Cd2 Cu1 Ge2 O8 Zn1 (space group Pm) was studied in MACE-MPA-0 (machine-learned potential), where its unit cell volume (Z = 1) equals 161.7 Å³. AlSnCu (space group Ima2) was studied in PET-OMat-S (machine-learned potential), where its volume of the conventional unit cell equals 217.5 Å³ and its number of atoms in the cell equals 12. LiPtPd2 (space group P4/mmm) was studied in r2SCAN meta-GGA, where its unit-cell volume (Z = 1) equals 56.92 Å³. Within optB86b-vdW, chalcostibite-type copper antimony diselenide is found to have a conventional cell volume (16 atoms) of 371.8 Å³. Mo2 Re2 S3 Te5 (space group P3m1) was studied in rVV10, where its volume of the conventional unit cell equals 278.5 Å³ and its number of atoms in the cell equals 12. Ge1 Mo1 Si1 (space group I4mm) was studied in DFT-LDA, where its cell volume V equals 83.68 Å³ and its number of formula units Z equals 2. Within r2SCAN meta-GGA, HfTaGe2 (space group P4/mmm) is found to have a conventional cell volume (Z = 1) of 74.85 Å³ and a volume per atom of 18.71 Å³. Within r2SCAN meta-GGA, Cs1 O1 Rb1 (space group F4̄3m) is found to have a cell volume (Z = 4) of 340.7 Å³. Within r2SCAN+rVV10, O6 S1 Si3 (space group Cm) is found to have a volume of the unit cell (Z = 8) of 1577 Å³. Within GGA-PBEsol, AgNi2AlO4 (space group I-42m) is found to have a unit-cell volume (Z = 2) of 183.2 Å³ and a volume per atom of 11.45 Å³. Within GGA-PBEsol, Hf3 N4 Zr1 (space group Cmmm) is found to have a unit-cell volume of 183.1 Å³, a number of atoms in the cell of 16 and a volume per atom of 11.44 Å³. Cu1 Ni1 Si1 Sr1 (space group R3m) was studied in GGA-PBEsol, where its unit cell volume (hexagonal axes, Z = 3) equals 222.0 Å³. Ag1 Al5 (space group P4/mmm) was studied in r2SCAN meta-GGA, where its volume of the conventional unit cell equals 96.74 Å³ and its number of formula units Z equals 1. Li2 Pb1 Se4 Th1 (space group P2/m) was studied in GGA-PBEsol, where its unit cell volume (Z = 1) equals 195.6 Å³. Mo1 Se16 W7 (space group P6̄m2) was studied in r2SCAN+rVV10, where its volume of the unit cell equals 496.1 Å³, its number of atoms in the cell equals 24 and its volume per atom equals 20.67 Å³. Within B3LYP, Mg4HgZnTe6 (space group P3m1) is found to have a volume of the conventional unit cell of 414.5 Å³ and a number of atoms in the cell of 12. Within r2SCAN+U+rVV10, Co1 Cs3 I1 O3 (space group P1̄) is found to have a unit cell volume of 450.2 Å³ and a number of formula units Z of 2. Within MACE-MPA-0 (machine-learned potential), Al1 N3 Sc2 (space group I4̄m2) (remark: doubtful: it relaxed to a cell whose proportions differ from the given one's by over 8%) is found to have a volume of the conventional unit cell of 156.8 Å³ and a number of formula units Z of 2. Ba2Zn11Mn2As2Te6Se6 (space group P2221) was studied in r2SCAN+rVV10, where its cell volume (Z = 2) equals 1471 Å³. Hf2AsN2 (space group C2/m) was studied in HSEsol, where its unit-cell volume equals 342.8 Å³ and its number of formula units Z equals 4. Within HSE06 hybrid DFT, NiCr₂O₄ (nickel chromite) (space group Fd3̄m) is found to have a conventional cell volume (Z = 8) of 574.0 Å³. Cd1 Ge1 Na2 (space group F4̄3m) was studied in PET-MAD-S 1.6 (machine-learned potential), where its unit cell volume equals 339.5 Å³ and its number of atoms in the cell equals 16. Within PET-OMat-S (machine-learned potential), Au1 Co3 Ni4 (space group Cm) is found to have a conventional cell volume (16 atoms) of 189.1 Å³ and a volume per atom of 11.82 Å³. Within HISS, Ca4PtPd (space group C2/m) is found to have a volume of the conventional unit cell (Z = 2) of 404.4 Å³ and a volume per atom of 33.70 Å³. Within HSE06 hybrid DFT, La2 O4 Zn1 (space group I4/mmm) is found to have a volume of the conventional unit cell of 204.1 Å³ and a number of formula units Z of 2. FeRuIr (space group P3m1) was studied in r2SCAN meta-GGA, where its unit cell volume equals 40.20 Å³ and its number of formula units Z equals 1. Au1 Pd1 Tl1 Zr1 (space group F4̄3m) was studied in HSE06 hybrid DFT, where its unit cell volume (16 atoms) equals 303.0 Å³. S2 Sn1 Ta1 (space group P6₃/mmc) was studied in HSEsol, where its conventional cell volume (8 atoms) equals 161.8 Å³ and its volume per atom equals 20.22 Å³. Ag2 Ir1 Sr8 (space group C2/m) was studied in r2SCAN+rVV10, where its unit cell volume equals 952.6 Å³ and its number of atoms in the cell equals 22. Mg2Si (space group Fm-3m) was studied in r2SCAN meta-GGA, where its cell volume (12 atoms) equals 254.6 Å³. Cd1 Mg1 Se3 Zn1 (space group Imm2) was studied in GGA-PBEsol, where its volume of the unit cell (Z = 2) equals 306.1 Å³ and its volume per atom equals 25.51 Å³. Within DFT-LDA, Ge1 Hf1 Ta1 (space group Ima2) is found to have a cell volume of 206.7 Å³ and a number of formula units Z of 4.